Simulation summary

C6H18Cl2N2O4 (P1) by r2SCAN+rVV10 => cell volume (Z = 1) 281.6 Å³
AlInAs2 (Pna21) by r2SCAN+rVV10 => cell volume 403.0 Å³, number of formula units Z 4
Nb3CN2 (Amm2) by vdW-DF2 => cell volume V (12 atoms) 150.2 Å³
C5F2BrI2N (P21/c) by r2SCAN+D3(BJ) => unit-cell volume (Z = 4) 883.6 Å³
Ba2GeO4 (P21/m) by r²SCAN => unit-cell volume (Z = 2) 252.4 Å³
PtRh2V3 (P4/mmm) by PBEsol => unit cell volume (Z = 1) 80.32 Å³
Tl2Hf2C (P63/mmc) by r²SCAN => unit-cell volume (10 atoms) 198.8 Å³
BiMn2BaAs (I4mm) by r²SCAN (remark: not the ground state; doubtful: it relaxed to a cell whose proportions differ from the given one's by over 8%) => unit cell volume (Z = 2) 271.2 Å³
InGe3As3Se (F222) by HSE06 => unit cell volume 1645 Å³, number of atoms in the cell 64
FeTeS (Pmn21) by SevenNet-l3i5 (machine-learned potential) => unit cell volume (6 atoms) 101.8 Å³
Al4AsP3 (P-43m) by PET-MAD-S 1.6 (machine-learned potential) => cell volume V (8 atoms) 168.7 Å³
Sr3Ba3Se2Te4 (C2) by r²SCAN => conventional cell volume 926.7 Å³, number of formula units Z 2
L11 AgPd by LDA => cell volume V (hexagonal axes, Z = 3) 91.12 Å³, volume per atom 15.19 Å³
HfY3O (Pm-3m) by r²SCAN => volume of the conventional unit cell (5 atoms) 112.4 Å³
In3Y2BN6 (Cm) by PBEsol => unit cell volume 343.1 Å³, number of formula units Z 2
Bi2MgO6 (P-31m) by r²SCAN => cell volume 115.9 Å³, number of atoms in the cell 9
MnP-type palladium monogermanide by PBEsol => unit cell volume (8 atoms) 126.7 Å³, volume per atom 15.84 Å³
BaHCl2 (P2/m) by r²SCAN => unit cell volume (8 atoms) 200.5 Å³
MoPd7 (I4/mmm) by MEAM (force field) => unit cell volume (16 atoms) 236.2 Å³
AlInPdBa (R3m) by HSE06 => unit cell volume (hexagonal axes) 329.0 Å³, number of formula units Z 3
TiNbNi2Zn2 (P-3m1) by r²SCAN => unit-cell volume 80.53 Å³, number of atoms in the cell 6
Zn3HgSe2Te2 (R3m) by r²SCAN => unit-cell volume (hexagonal axes) 653.3 Å³, number of formula units Z 3, volume per atom 27.22 Å³
ZnAgHf (P-6m2) by r²SCAN => volume of the unit cell 52.21 Å³, number of atoms in the cell 3
CdMg3O4 (Pmmm) by r2SCAN+D3(BJ) => conventional cell volume 82.09 Å³, number of atoms in the cell 8, volume per atom 10.26 Å³